First-principles data

crystal	symmetry	theory	unit cell volume (Z = 3) [Å³]
AlPtU	P-62m	DFT-PBEsol	169.4